Calculated properties

| Compound | Symmetry | System | Functional | Remark | Result |
|---|---|---|---|---|---|
| olivine MnMgGeO4 | - | - | r2SCAN+U and HSE06 | - | maximum polar-mode LO frequency ωLO 845 cm⁻¹ |
| tetragonal Zn8Pd | I4/mmm | - | DFT-r2SCAN | - | shortest Zn–Zn bond length 2.67 Å; shortest Pd–Zn distance 2.70 Å |
| tetragonal MgCu2O4 | I41/a | Li_Mg, chemical potential limit: equilibrium with host decomposition phases | r2SCAN with HSE06 band edges | - | defect formation energy ΔHD,q (q = +1, EF = EV) 1.24 eV; defect formation energy ΔHD,q (q = -1, EF = EV) 2.78 eV |
| monoclinic ReFeF6 | C2/m | - | r2SCAN+U shifted to the HSE06 gap | - | photon energy at which the direct absorption coefficient reaches 1 μm⁻¹ 4.19 eV; theoretical offset of the absorption onset above the band gap 1.12 eV; photon energy at which the direct absorption coefficient reaches 10 μm⁻¹ 4.61 eV; absorption coefficient at 589 nm from direct transitions 0.00 per μm; theoretical maximum power conversion efficiency of a 0.5 μm thick solar cell from direct absorption 0.0 % |
| hexagonal SnSc4C2Te | P-6m2 | - | DFT-r2SCAN | - | N(EF) with SOC 0.43 per eV per atom |
| alpha-Al2O3 | R-3c | Ca on Al's site next to Zn on Al's site | DFT-r2SCAN | - | pairing energy (Ca_Al^× + Zn_Al^× -> (Ca_Al-Zn_Al)^×, positive if bound) 0.38 eV; pairing energy (Ca_Al′ + Zn_Al^× -> (Ca_Al-Zn_Al)′, positive if bound) 0.22 eV; pairing energy (Ca_Al′ + Zn_Al′ -> (Ca_Al-Zn_Al)′′, positive if bound) -0.45 eV |
| rhombohedral MoAg2TlCl6 | R-3 | - | DFT-HSE06 | - | theoretical VBM–CBM gap 3.49 eV |
| tetragonal MnCoMg30O32 | P4/mmm | - | r2SCAN+U | - | energy above hull (E_hull) 4 meV/atom; mass per unit volume 3.75 g/cm³ |
| monoclinic Sc2GeTe4 | C2/m | temp. 300 K | r2SCAN+rVV10 | - | κL ∥ a (within one 100 nm grain) 0.88 W m-1 K-1; intragrain lattice thermal conductivity along b for a grain size of 100 nm 1.2 W m-1 K-1; κL along c in a single 100 nm grain 0.87 W m-1 K-1 |
| monoclinic ScTbGe2O7 | C2 | - | r2SCAN shifted to the HSE06 gap | - | refractive index in the long-wavelength limit 1.81; high-frequency dielectric constant 3.27; index of refraction at 589 nm 1.83; Δn(λ → ∞) 0.044; Δn at 589 nm 0.046; Abbe number 49 |
| orthorhombic Zn2SrO3 | Immm | - | a thermal average over PBEsol's bands (fitted to HSE06's) | - | n-type conductivity effective mass from HSE06 bands 0.318 m_0 |
| triclinic Zr2Te4O11Cl2 | P-1 | - | r2SCAN+rVV10 | - | energy above hull (E_hull) 0.0 meV/atom; atomization energy per atom 4.91 eV atom⁻¹; mass per unit volume 4.89 g/cm³; energy of formation including the spin-orbit interaction -1.951 eV atom⁻¹ |
| rhombohedral AlSc3O6 | R-3 | - | DFT-r2SCAN | - | maximum phonon frequency 762 cm⁻¹; highest longitudinal-optic mode frequency at the Brillouin zone centre 762 cm⁻¹; average phonon wavenumber 407 cm⁻¹; Debye temp. (from avg. phonon frequency) 781 K; widest gap in the phonon density of states 0 cm⁻¹; zero-point energy (ZPE) 75.7 meV/atom |
| HfZrZn4 | F-43m | Al substituting for Zn, 1 in 16 | DFT-PBEsol | - | DOS within ~0.4 eV of EF 0.919 states/eV per atom |
| B2 HgCe | - | - | DFT-r2SCAN | - | Ce-projected spin moment magnitude from a calculation with spin-orbit coupling 1.20 μ_B |
| orthorhombic MgBaO2 | Cmcm | V_O, on the 4a site, fractional coordinates 0, 0, 0 | r2SCAN with HSE06 band edges | further charges may be stable | no. of unpaired electrons for defect charge +2 0.00; no. of unpaired electrons for defect charge +1 1; no. of unpaired electrons for defect charge 0 0.00 |
| trigonal GaBaGeH | P3m1 | - | r2SCAN with spin–orbit coupling | The undoped crystal's own electrons and holes change the coefficient by 10 μV/K or more up to 10¹⁸ per cm³ at 600 K and up to 10¹⁹ at 900 K, and the second set's often at heavier doping and lower temperature too. Those values, of which some even have their sign reversed, hang on the gap, and on giving electrons and holes the same relaxation time. r2SCAN usually makes a gap too narrow. HSE06 gives these bands a gap of 0.81 eV | Seebeck coefficient along a at zero doping and T = 300 K -683 μV K⁻¹; Seebeck coefficient along a at zero doping and T = 600 K -378 μV K⁻¹; Seebeck coefficient along a at zero doping and T = 900 K -276 μV K⁻¹; intrinsic Scc(300 K) -397 μV K⁻¹; intrinsic Scc(600 K) -148 μV K⁻¹; intrinsic Scc(900 K) -125 μV K⁻¹ |
| monoclinic OsTb4Br4 | C2/c | - | r2SCAN+rVV10 | 4f levels left out | theoretical VBM–CBM gap 0.84 eV |
| monoclinic ordered SiSe1.5S0.5 | Cm | N_S | r2SCAN+rVV10 with HSE06 band edges | further charges may be stable | acceptor ionization energy (0/-1) 1.27 eV; E_CBM - E(0/-1) 1.62 eV |
| tetragonal Ta5Ge3 | I4/mcm | - | DFT-r2SCAN | - | ΔSC 0.11 meV; London length λL 59 nm; coherence length 700 nm; renormalized Sommerfeld coefficient γ0(1 + λep) 10 mJ/(K² mol of formula units); N(EF) for both spins 0.37 per eV per atom; Drude plasma energy 4.0 eV |
| tetragonal MnYO4 | I41/amd | - | r2SCAN+U | - | average electron effective mass 4.50 m_0 |
| orthorhombic MgBaTe2O7 | Ama2 | - | DFT-r2SCAN | - | rms vibrational amplitude of barium along a single axis at T = 298 K 0.088 Å; rms vibrational amplitude of magnesium along a single axis at T = 298 K 0.077 Å; rms vibrational amplitude of tellurium along a single axis at T = 298 K 0.068 Å; rms vibrational amplitude of oxygen along a single axis at T = 298 K 0.091 Å |
| orthorhombic ordered Mg0.5Hg0.125Cd0.25Zn0.125Sb2 | I222 | temperature: 600, bands: hse06, carriers: holes, doping: 19 | strained cells' levels (r2SCAN, without spin-orbit coupling) | - | DP constant for holes 1.5 eV |
| WP2 | Cmc21 | - | HSE06 with spin–orbit coupling | - | intrinsic Scc(300 K) 12 μV K⁻¹; intrinsic Scc(600 K) 18 μV K⁻¹; intrinsic Scc(900 K) 20 μV K⁻¹ |